SnAgY$_2$ in Fm$\bar{3}$m, #225
functional: HSE06
cell volume (16 atoms): 401.6 Å³